Simulation summary

Formula, Space group, Theory, Unit cell volume [Å³], Number of atoms in the cell, Volume per atom [Å³]
HfTiN2O, I4mm, DFT-r2SCAN, 156.8, 10, 15.68